First-principles data

## rhombohedral Sc₈P₃Te₄S (R3̄m, no. 166)
r²SCAN results
nearest neighbours (Sc–P): 2.61 Å
nearest neighbours (Sc–S): 2.65 Å
nearest neighbours (Sc–Te): 2.96 Å